Cs3CrO4 (C2); r2SCAN+U shifted to the HSE06 gap; calculated onset above band gap 0.11 eV; onset of direct absorption at 10 per μm 4.10 eV; direct absorption at 589 nm 0.00 per μm; efficiency of an ideal solar cell 0.5 μm thick by direct absorption 5.2 %
BiIn$_2$Te$_4$ (bismuth indium telluride) (I4/m, no. 87); r2SCAN+rVV10 shifted to the HSE06 gap; calculated onset above band gap 0.42 eV; onset of direct absorption at 10 per μm 2.17 eV; direct absorption at 589 nm 7.9 per μm; efficiency of an ideal solar cell 0.5 μm thick by direct absorption 20.5 %